First-principles data

Ca2IrO4 in Pbca by r2SCAN meta-GGA → K/G 3.29, longitudinal acoustic velocity 5.66 km s⁻¹, transverse wave speed cT 2.63 km s⁻¹, average elastic wave velocity vm 2.96 km s⁻¹, Debye temperature (ΘD) 379 K, lower limit of lattice thermal conductivity 1.1 W m⁻¹ K⁻¹
Co20Al3B6 in Fm-3m by PBEsol+DMFT → largest local d moment surviving at long times in the paramagnet 0.567 Bohr magnetons, maximum instantaneous local moment of a d shell 1.525 Bohr magnetons
Ca2Au7Al12 in P-3 by r2SCAN meta-GGA → ΔHf -0.5 eV per atom
NbCoRhCu in F-43m by r2SCAN meta-GGA → bare plasma frequency ωpl 3.90 eV, Fermi velocity vF (rms) 4.87 ×10⁵ m/s, resistivity–mean free path product (ρλ) 16.4 ×10⁻¹⁶ Ω m²
TaOI2 in C2/m, nitrogen replacing oxygen (NO) by r²SCAN+rVV10 with HSE06 band edges → (0/-1) charge transition level above the VBM 0.58 eV, (0/-1) charge transition level below the CBM 1.09 eV
Cu2ZnGeS2Te2 in Fmm2 by DFT (PBEsol) → reflectance at 589 nm 29.69 %, refractive index n (λ = 589 nm) 3.215, extinction coefficient at 589 nm 0.723, refractive index n (λ = 193 nm) 1.809, extinction coefficient at 193 nm 2.180
dibarium titanate in P21/c, nitrogen replacing oxygen (NO), Wyckoff 4e, x = 0.28, y = 0.01, z = 0.57 by HSE06 hybrid DFT (remark: further charges may be stable) → ZPL position for electron capture by a center of charge 0 3.20 eV, lattice relaxation energy for electron capture by the 0 charge state 1.07 eV, ⟨ħω⟩ (e⁻ capture, initial q = 0) 61 meV, lower bound to the Huang-Rhys S factor for electron capture at a centre in charge state 0 17.7, classical barrier for nonradiative electron capture in the 0 charge state 1.06 eV, PL band maximum ħω_max for radiative capture of a CBM electron in charge state 0 2.13 eV
CaCoZn2Ga in P4/mmm by r2SCAN meta-GGA → colour parameter L* 76, CIELAB a* (+ red, − green) 0.00, CIE b* 3, C* value in CIELAB color space 3
K3SnF7 in Cm by r2SCAN meta-GGA → per-atom electron population of the occupied F(2p) states 5.7, centroid of the occupied F 2p PDOS (E_VBM = 0) -1.83 eV
La-4310 in Cmce by r²SCAN+U → per-atom electron population of the occupied O(2p) states 4.9, barycentre of the filled part of the O 2p band referenced to the Fermi energy -3.04 eV
Ca12Ga8Al3Si12AsN36 in P1, boron replacing silicon (BSi) by r²SCAN, against HSE06's band edges → depth of the donor charge transition level from the CBM 1.55 eV, deepest defect energy level (above the VBM or below the CBM, whichever is closer) 1.55 eV, acceptor ionization energy 2.01 eV
BaZnAsF in P4/nmm, evaluated at temperature T = 300 K by r2SCAN meta-GGA → ω at 50% κph accumulation 51 cm^-1, ω at 90% κph accumulation 109 cm^-1
fcc gold(111) deposited on scheelite-type SrZnF4(101) by r²SCAN+rVV10 (remark: this method failed a lab check: work of separation) → work of separation (WoS) 0.573 J/m²
Ti2VGa2 in P4/mbm by r2SCAN meta-GGA (remark: metallic, and in good metals electrons carry most of the heat) → K/G 1.38, longitudinal acoustic velocity 6.46 km s⁻¹, transverse wave speed cT 3.92 km s⁻¹, average elastic wave velocity vm 4.33 km s⁻¹, Debye temperature (ΘD) 513 K, lower limit of lattice thermal conductivity 1.3 W m⁻¹ K⁻¹
Ba4Zn3In in I4/mmm by r2SCAN meta-GGA (remark: metallic, and in good metals electrons carry most of the heat) → K/G 1.49, longitudinal acoustic velocity 2.95 km s⁻¹, transverse wave speed cT 1.75 km s⁻¹, average elastic wave velocity vm 1.94 km s⁻¹, Debye temperature (ΘD) 176 K, lower limit of lattice thermal conductivity 0.33 W m⁻¹ K⁻¹
SnSiGe2 in C2/m by r2SCAN meta-GGA → ΔHf 0.1 eV per atom
CrAlS3 in Cmc21 by DD-r²SCANH → calculated band-gap energy 2.2 eV
Mn2CrGeSe6 in R3 by r2SCAN meta-GGA → partial DOS of Mn 3d states at EF per eV and Mn atom 0.22, partial DOS of Cr 3d states at EF per eV and Cr atom 0.20, partial DOS of Ge 4s states at EF per eV and Ge atom 0.17, partial DOS of Ge 4p states at EF per eV and Ge atom 0.038, partial DOS of Se 4p states at EF per eV and Se atom 0.27
SiSSe in Ima2, at 4 GPa by HSE06+D3 → min. optical phonon freq. at Γ (imag. as negative) 96.03 cm^-1
cubic zirconium nitride (100) deposited on cubic scandium oxide (100) by r²SCAN+rVV10 → smallest cross-interface atomic separation 2.00 angstrom, interfacial dipole -1.47 eV
fcc praseodymium in Fm-3m by r2SCAN meta-GGA → volume-specific absorption cross-section σ_abs/V of a small sphere in H₂O (400–700 nm) 17 μm²/μm³, volume-specific absorption cross-section σ_abs/V of a small sphere in H₂O (700–1350 nm) 3.7 μm²/μm³
CuScS2 in P3m1 by r²SCAN + spin-orbit coupling (remark: The undoped crystal's own electrons and holes change the coefficient by 10 μV/K or more up to 10¹⁸ per cm³ at 900 K, and the second set's often at heavier doping and lower temperature too. Those values hang on the gap, and on giving electrons and holes the same relaxation time. r2SCAN usually makes a gap too narrow. HSE06 gives these bands a gap of 1.89 eV) → Seebeck coefficient Sa of the undoped material at 600 K -163 μV/K, Seebeck coefficient Sa of the undoped material at 900 K -111 μV/K, undoped thermopower at 600 K with ∇T along c 201 μV/K, undoped thermopower at 900 K with ∇T along c 246 μV/K
La6NiGe2 in P-62m by r2SCAN meta-GGA → partial DOS of La 5d states at EF per eV and La atom 1.18, partial DOS of La 4f states at EF per eV and La atom 0.14, partial DOS of Ni 3d states at EF per eV and Ni atom 0.70, partial DOS of Ge 4s states at EF per eV and Ge atom 0.016, partial DOS of Ge 4p states at EF per eV and Ge atom 0.23
barium manganese tetrafluoride in Cmc21 by HSE06 hybrid DFT → shear modulus (isotropic average) 23.2 GPa, aggregate Young's modulus 61.4 GPa, isotropic Poisson's ratio 0.320, C11 132 GPa, C12 36.2 GPa, C13 57.4 GPa